DFT results

Q: What does r2SCAN+rVV10 give for PaS$_{4}$I [No. 11]?
A: The energy separation ΔE to the next valence band is 0.30 eV.

Q: What does DFT (r2SCAN) give for RbLi3Ta4O12 [Im-3, #204]?
A: The energy separation ΔE to the next valence band is 0.00 eV.

Task: estimate the r2SCAN+rVV10 result for C$_{9}$H$_{18}$N$_{4}$O$_{2}$ [No. 2].
Answer: energy separation ΔE to the next valence band 0.07 eV

Q: What does r2SCAN+rVV10 give for Zr(HPO$_{3}$)$_{2}$ [No. 147]?
A: The energy separation ΔE to the next valence band is 0.21 eV.

Task: estimate the DFT (r2SCAN) result for CaZr(AsO$_{4}$)$_{2}$ [No. 119].
Answer: energy separation ΔE to the next valence band 0.06 eV

Q: What does r2SCAN+rVV10 give for Cs4RbNaBi2 [P-6m2]?
A: The energy separation ΔE to the next valence band is 0.16 eV.

Task: estimate the r2SCAN+rVV10 result for Na$_{2}$Zn$_{2}$(C$_{2}$O$_{4}$)$_{3}$·2H$_{2}$O [No. 14].
Answer: energy separation ΔE to the next valence band 0.00 eV

Task: estimate the DFT (r2SCAN) result for Li$_{2}$InAlF$_{6}$ [No. 44].
Answer: energy separation ΔE to the next valence band 2.51 eV

Task: estimate the r2SCAN+rVV10 result for Sr$_{4}$P$_{2}$BrCl [No. 10].
Answer: energy separation ΔE to the next valence band 0.00 eV

Q: What does r2SCAN+rVV10 give for SrMgSnSe4 [Fdd2]?
A: The energy separation ΔE to the next valence band is 0.00 eV.

Q: What does DFT (r2SCAN) give for Ca$_{2}$BiInO$_{6}$ [No. 14]?
A: The energy separation ΔE to the next valence band is 0.00 eV.

Q: What does DFT (r2SCAN) give for CsLi(NH2)2 [P6222]?
A: The energy separation ΔE to the next valence band is 0.01 eV.